Task: estimate the r2SCAN result for L10 VPt.
Answer: reflectance at 450 nm 61 %, reflectance at 550 nm 63 %, reflectance at 633 nm 61 % and reflectance at 650 nm 60 %

Q: What does r2SCAN give for LaScIn6 [P4/mmm]?
A: The reflectance at 450 nm is 65 %, the reflectance at 550 nm is 71 %, the reflectance at 633 nm is 72 % and the reflectance at 650 nm is 72 %.

Task: estimate the r2SCAN result for MnP-type NiSi [Pnma].
Answer: reflectance at 450 nm 46 %, reflectance at 550 nm 51 %, reflectance at 633 nm 49 % and reflectance at 650 nm 49 %

Q: What does r2SCAN give for La2Ir7Al12 [P-6]?
A: The reflectance at 450 nm is 45 %, the reflectance at 550 nm is 47 %, the reflectance at 633 nm is 50 % and the reflectance at 650 nm is 51 %.

Q: What does r2SCAN give for CrRh2 [I4/mmm]?
A: The reflectance at 450 nm is 66 %, the reflectance at 550 nm is 71 %, the reflectance at 633 nm is 71 % and the reflectance at 650 nm is 71 %.

Q: What does r2SCAN give for Ca2Al [I4/mmm]?
A: The reflectance at 450 nm is 42 %, the reflectance at 550 nm is 67 %, the reflectance at 633 nm is 69 % and the reflectance at 650 nm is 69 %.

Task: estimate the r2SCAN result for SrIrAs2 [Cmcm].
Answer: reflectance at 450 nm 40 %, reflectance at 550 nm 38 %, reflectance at 633 nm 44 % and reflectance at 650 nm 45 %

Q: What does r2SCAN give for Sc3IrZn [Cmcm]?
A: The reflectance at 450 nm is 35 %, the reflectance at 550 nm is 42 %, the reflectance at 633 nm is 54 % and the reflectance at 650 nm is 55 %.

Task: estimate the r2SCAN result for La8Al2Ge [C2/m].
Answer: reflectance at 450 nm 61 %, reflectance at 550 nm 63 %, reflectance at 633 nm 63 % and reflectance at 650 nm 63 %

Q: What does r2SCAN give for Hf4Sn2CN [P-3m1]?
A: The reflectance at 450 nm is 51 %, the reflectance at 550 nm is 48 %, the reflectance at 633 nm is 49 % and the reflectance at 650 nm is 50 %.

Q: What does r2SCAN give for LaPt2Ge3 [I4/mmm]?
A: The reflectance at 450 nm is 47 %, the reflectance at 550 nm is 43 %, the reflectance at 633 nm is 48 % and the reflectance at 650 nm is 48 %.

Q: What does r2SCAN give for SrLa3Zn4 [P4/mmm]?
A: The reflectance at 450 nm is 63 %, the reflectance at 550 nm is 64 %, the reflectance at 633 nm is 58 % and the reflectance at 650 nm is 58 %.